DFT results

1. monoclinic thallium cerium neptunium selenide (Tl<sub>2</sub>CeNpSe<sub>4</sub>) (P2/m): r²SCAN+rVV10 unit-cell volume (8 atoms) 244.3 Å³, volume per atom 30.54 Å³
2. Y2GaSn2 (C2/m): r2SCAN unit cell volume 255.3 Å³, number of atoms in the cell 10, volume per atom 25.53 Å³
3. tetragonal In<sub>3</sub>Sn intermetallic (I4/mmm): PBEsol cell volume V (8 atoms) 206.4 Å³
4. tetragonal magnesium zinc telluride (MgZnTe<sub>2</sub>) (P-4m2): PBEsol volume of the conventional unit cell 122.5 Å³, number of formula units Z 1
5. BaSrAl4S4Se4 (C222): MACE-MPA-0 (machine-learned potential) cell volume V 756.4 Å³, number of formula units Z 2, volume per atom 27.01 Å³
6. trigonal Al4 In2 P1 Sb5 (P3m1): PET-MAD-S 1.6 (machine-learned potential) unit-cell volume (12 atoms) 355.5 Å³
7. orthorhombic Sc<sub>6</sub>Ir<sub>5</sub>Sn intermetallic (Immm): r2SCAN cell volume 418.8 Å³, number of formula units Z 2
8. InMnAu2 (Fm-3m): WC unit cell volume (16 atoms) 279.3 Å³
9. rhombohedral Cd1 Pb1 S1 Te1 (R3m): r2SCAN conventional cell volume (hexagonal axes, Z = 6) 653.5 Å³
10. cubic scandium lead selenide (Sc<sub>3</sub>PbSe<sub>4</sub>) (Pm-3m): PBE volume of the conventional unit cell (Z = 1) 183.7 Å³, volume per atom 22.97 Å³
11. double perovskite La<sub>2</sub>MgIrO<sub>6</sub>: r2SCAN volume of the unit cell (20 atoms) 248.8 Å³, volume per atom 12.44 Å³
12. hexagonal rubidium phosphide (Rb<sub>3</sub>P) (P6<sub>3</sub>/mmc): r²SCAN+rVV10 unit cell volume (Z = 2) 315.2 Å³, volume per atom 39.40 Å³
13. tetragonal rhodium tungsten oxide (Rh<sub>2</sub>WO<sub>6</sub>) (P4<sub>2</sub>/mnm): PBEsol unit cell volume 191.4 Å³, number of formula units Z 2
14. Ba2TiSnO6 (Pmm2): LDA+U (remark: doubtful) cell volume 131.0 Å³, number of formula units Z 1
15. (NH4)2PbBiTe2F3 (R3m): optB86b-vdW volume of the unit cell (hexagonal axes) 798.7 Å³, number of formula units Z 3
16. tetragonal lead zirconium oxide (PbZrO<sub>3</sub>) (P4mm): PBEsol unit cell volume 71.93 Å³, number of formula units Z 1